P42/mnm MgF2(110) on Pnma TcP3(100) was studied in r²SCAN+rVV10 with HSE06 band edges, where its VBM of the film relative to the substrate equals -5.92 eV and its CBM of the film relative to the substrate equals 2.76 eV.
Within r²SCAN, Ca2Rh3PtSb4 in P-4m2 is found to have a formation enthalpy of -0.73 eV atom⁻¹.
BaHfF6 in Cmme was studied in GW (G₀W₀@r²SCAN), where its calculated band gap equals 11.63 eV.
Within PET-OMat-S (machine-learned potential), Co3PtCu4 in P2/m, monoclinic (biaxial ε∥ = +0.8%, (001) plane) is found to have a mean atomic volume of 12.1 Å3/atom.
Within r²SCAN, Tm6CoBi2 in P-62m, hexagonal is found to have a bulk modulus of 64 GPa.
Y2ScCu15 in P6/mmm, hexagonal was studied in r²SCAN, where its mean atomic volume equals 14.2 Å3/atom.
CaAu8Zn2 in C2/m, monoclinic was studied in r²SCAN, where its product of resistivity and electron mean free path along the least favourable axis equals 22.4 ×10⁻¹⁶ Ω m².
Within r²SCAN+rVV10, Ca5Al2Bi6 in Pbam, orthorhombic is found to have a total magnetic moment per atom of 0.00 μ_B/atom.